DFT results

Calculations on NiGaSe₂ (Pmm2) with MACE-MPA-0 (machine-learned potential) (remark: doubtful: it relaxed to a cell whose proportions differ from the given one's by over 8%) yield a volume of the unit cell of 85.14 Å³, a number of atoms in the cell of 4 and a volume per atom of 21.28 Å³.
With DFT (r2SCAN), we obtain for MnPdAu (Cmmm) a volume of the unit cell (12 atoms) of 188.5 Å³.
Calculations on Nb₈Pd (Fmmm) with HISS yield a volume of the unit cell (36 atoms) of 626.5 Å³.
With DFT (PBEsol), we obtain for rubidium tetrachlorozincate (I4/mmm) a volume of the unit cell (14 atoms) of 386.7 Å³.
Calculations on NpOCl₄ (I4/m) with r2SCAN+rVV10 yield a volume of the unit cell of 310.4 Å³ and a number of atoms in the cell of 12.
With r2SCAN+rVV10, we obtain for Na2SO3 (P-3) a volume of the unit cell (12 atoms) of 152.6 Å³.
With r2SCAN+rVV10, we obtain for Cs₆AuH₅ (C2/m) a volume of the unit cell of 808.3 Å³ and a number of formula units Z of 2.
With r2SCAN+D4, we obtain for Mg₂In₃GaO₈ (R3̄m) a volume of the unit cell (hexagonal axes) of 507.7 Å³, a number of formula units Z of 3 and a volume per atom of 12.09 Å³.
With DFT (r2SCAN), we obtain for Zr₂VMnGe₂ (P4̄m2) a volume of the unit cell of 103.0 Å³, a number of atoms in the cell of 6 and a volume per atom of 17.17 Å³.
With PET-OMat-S (machine-learned potential), we obtain for HfTiIr₄Zn₂ (I4̄m2) a volume of the unit cell of 483.7 Å³ and a number of formula units Z of 4.
With r2SCAN+rVV10, we obtain for Li₁₀Tl₂S₇ (P3m1) a volume of the unit cell of 344.8 Å³, a number of atoms in the cell of 19 and a volume per atom of 18.15 Å³.
Calculations on germanium carbide (P6₃/mmc) with GFN1-xTB (tight binding) (remark: doubtful: it relaxed to a cell whose proportions differ from the given one's by over 8%) yield a volume of the unit cell (4 atoms) of 76.78 Å³.
Calculations on gamma-potassium carbonate with r2SCAN+rVV10 yield a volume of the unit cell of 360.7 Å³ and a number of formula units Z of 4.
With DFT (r2SCAN), we obtain for K₂CdCl₄ (C2/m) a volume of the unit cell of 379.5 Å³, a number of formula units Z of 2 and a volume per atom of 27.11 Å³.
With DFT (r2SCAN), we obtain for yttrium metaphosphate (C222₁) a volume of the unit cell of 658.3 Å³ and a number of formula units Z of 4.
Calculations on Sr₃Mn₂O₅F₂ (I4/mmm) with PBE+U yield a volume of the unit cell (24 atoms) of 331.9 Å³ and a volume per atom of 13.83 Å³.
With r2SCAN+rVV10, we obtain for Sb₂ScAlO₆ (R3m) a volume of the unit cell (hexagonal axes, 30 atoms) of 385.6 Å³.
Calculations on SrHf₂N₃ (P3̄m1) with DFT (r2SCAN) yield a volume of the unit cell of 79.62 Å³ and a number of formula units Z of 1.
Calculations on cobalt disilicide (Cmce) with hybrid DFT (HSE06) yield a volume of the unit cell of 289.6 Å³, a number of atoms in the cell of 24 and a volume per atom of 12.07 Å³.
Calculations on cadmium pyrophosphate (C2/m) with DFT (PBE) yield a volume of the unit cell (Z = 2) of 286.1 Å³.
With DFT (r2SCAN), we obtain for MnGa12 (Im-3) a volume of the unit cell (26 atoms) of 441.9 Å³.
With r2SCAN+D3(BJ), we obtain for InGaS₂ (P3m1) a volume of the unit cell of 190.3 Å³, a number of formula units Z of 2 and a volume per atom of 23.79 Å³.
Calculations on ZrTi₂TaVN₅ (Imm2) with SevenNet-0 (machine-learned potential) yield a volume of the unit cell (20 atoms) of 206.1 Å³.
With BEEF-vdW, we obtain for Zr2TaC2 (C2/c) a volume of the unit cell of 296.3 Å³ and a number of atoms in the cell of 20.